First-principles data

HISS run on GdY3Ga4O12 (#6) finished: magnetic moment = 0.35 μB per atom
r2SCAN with HSE06 band edges run on Al2GeSe (#122), B_Ge finished: transition level above valence band (0/-1) = 0.05 eV, transition level below conduction band (0/-1) = 1.76 eV
DFT-r2SCAN run on Dy2(CO3)3 (I213) finished: electron density of states mass = 12 m_e, effective density of conduction states at 300 K = 1.1e+21 per cm³, distance to the next conduction band = 0.00 eV
DFT-r2SCAN run on trinickel tetraselenide (Ni3Se4) (#227), (211) slab finished: work function = 5.32 eV
r2SCAN with HSE06 band edges run on ordered Mg0.125Zn0.875Se (#216), La_Mg finished: transition level above valence band (+1/0) = 2.47 eV, transition level below conduction band (+1/0) = 0.02 eV
r2SCAN+rVV10 run on Ba2ZnInN (#11) finished: interband ε2 (0.5 eV) = 23, interband ε2 (0.75 eV) = 23, interband ε2 (1 eV) = 13, interband ε2 (1.25 eV) = 9.7, interband ε2 (1.5 eV) = 6.3, interband ε2 (2 eV) = 8.3
SevenNet-l3i5 (machine-learned potential) run on PtNi3Al4 (#65) (remark: doubtful: it relaxed to a cell whose proportions differ from the given one's by over 8%) finished: formation energy = -0.73 eV per atom
DFT-PBEsol run on V2Pt(110) surface (#139), 9.3 Å film finished: surface energy = 2.94 J/m²
r2SCAN+rVV10 run on Li2GaAlTe4 (#82) finished: field gradient Vzz (Ga) = 0.29 ×10²¹ V/m², field gradient's asymmetry (Ga) = 0.00, quadrupole coupling size (Ga) = 1.20 MHz, highest NQR line (Ga) = 0.599 MHz, field gradient Vzz (Al) = 0.20 ×10²¹ V/m², field gradient's asymmetry (Al) = 0.00
DFT-r2SCAN run on Hf2TiAlC4 (#47) finished: electron-phonon coupling constant λ = 0.580, electrons' mean free path at 300 K = 6.166 nm
DFT-PBEsol run on ReWCr10 (#2) finished: density of states within about 0.4 eV of the Fermi level = 0.873 states/eV per atom
r2SCAN+U run on BaCuInF7 (P21/c) finished: bulk modulus = 53 GPa
r2SCAN+rVV10 run on BaCuAs(0001) surface (#194), outermost layer a half layer of Ba, subsurface CuAs finished: outer atoms move out from slab middle (Ba) = -0.34 Å
DFT-r2SCAN run on BaEu2Si3O10 (#11) finished: electron density of states mass = 12 m_e, effective density of conduction states at 300 K = 9.9e+20 per cm³, distance to the next conduction band of its spin = 0.00 eV, distance to the conduction bottom of the other spin = 3.77 eV, hole mass = 12 m_e, hole density of states mass = 8.8 m_e
r2SCAN+SOC run on scandium(III) sulfide (Sc2S3) (#70) finished: undoped conductivity over relaxation time (900 K) = 0.0026 ×10¹⁸ per Ω m s
DFT-r2SCAN run on LaScNi2As2 (P-3m1) finished: resistivity times mean free path along worst axis = 35.0 ×10⁻¹⁶ Ω m²
DFT-HSE06 run on Mg3ZnO4 (P4/mmm), Al on Mg's site, site 1a at 0 0 0 finished: transition level above valence band (+1/0) = 4.49 eV, transition level below conduction band (+1/0) = 0.03 eV
r2SCAN+rVV10 with HSE06 band edges run on Rb5LiO2Te (#123), Ni_Li, in the growth that favours it most (remark: further charges may be stable; Its formation energy is below zero at every Fermi level, so either the crystal takes up this defect in bulk, or a competing phase that would limit it isn't listed) finished: formation energy with Fermi level at valence band top (charge +1) = -1.83 eV, formation energy with Fermi level at valence band top (charge 0) = -0.48 eV, formation energy with Fermi level at valence band top (charge -1) = 2.20 eV
DFT-PBEsol run on Sr3Ta2O8 (#166), on the lattice of Ba3Ta2O8 finished: lowest optical phonon at the zone centre (negative if imaginary) = -97.13 cm⁻¹, mean electronic relative permittivity = 3.476, long-wavelength refractive index (mean over directions) = 1.865, birefringence (extraordinary less ordinary index) = 0.033
r2SCAN+U run on MgMn5O8 (#119), at 300 K finished: frequency below which heat is carried in 100 nm grains (50%) = 94 cm-1, frequency below which heat is carried in 100 nm grains (90%) = 331 cm-1
r2SCAN+rVV10 with HSE06 band edges run on I-42d AgInTe2(110) on F-43m ZnS(110) finished: valence offset (film less substrate) = 1.25 eV, conduction offset (film less substrate) = -1.36 eV
DFT-r2SCAN run on Ga2Al6As5Sb3 (Cm), neutral As-on-Ga antisite (next to 2 As and 2 Sb), 32-atom cell finished: net spin moment of the cell = 0.000 μB, largest spin moment on one atom = 0.000 μB
DFT-r2SCAN run on Zr3Fe8Zn (R3m) finished: log moment slope with log volume = 1.14, hydrostatic bulk modulus = 131 GPa
DFT-PBEsol run on Sn7S5Se2 (#166) finished: bulk modulus = 59 GPa
MACE-MPA-0 (machine-learned potential) run on Sr4Bi2O (#107) (remark: doubtful) finished: shear modulus (Hill average) = 25.75 GPa, Young's modulus (Hill average) = 63.66 GPa, elastic constant C11 = 79.18 GPa, elastic constant C12 = 20.74 GPa, elastic constant C13 = 21.24 GPa, elastic constant C33 = 76.67 GPa
HSEsol run on YPt3P (P4mm) finished: density of states within about 0.2 eV of the Fermi level = 0.317 states/eV per atom, shear modulus (Hill average) = 85.45 GPa, Young's modulus (Hill average) = 224.2 GPa, elastic constant C11 = 281.9 GPa, elastic constant C12 = 158.3 GPa, elastic constant C13 = 138.5 GPa
DFT-r2SCAN run on LiLu(CO3)2 (#148) finished: mean Bader charge (Li) = 0.92 e, mean Bader charge (Lu) = 2.32 e, mean Bader charge (C) = 2.38 e, mean Bader charge (O) = -1.33 e
DFT-r2SCAN run on Li4CeNp3S8 (#166) finished: magnetisation = 0.37 T
MACE-MPA-0 (machine-learned potential) run on Cr4Ru (#87) finished: volume = 12.2 Å³ per atom
r2SCAN+D3(BJ) run on Ge2Bi2TeSe5 (#8) finished: volume = 29.1 Å³ per atom
r2SCAN+rVV10 run on Ba2ScGeS5 (#36) finished: electrons per atom (filled shells, Ba 5p) = 6.0, band centre from the Fermi level (filled shells, Ba 5p) = -13.65 eV, electrons per atom (filled shells, Sc 3d) = 1.6, electrons per atom (filled shells, Ge 4s) = 1.5, band centre from the Fermi level (filled shells, Ge 4s) = -9.47 eV, electrons per atom (filled shells, Ge 4p) = 2.2
DFT-r2SCAN run on ordered Ba0.5Sr1.5Si (#26) finished: bulk modulus = 30 GPa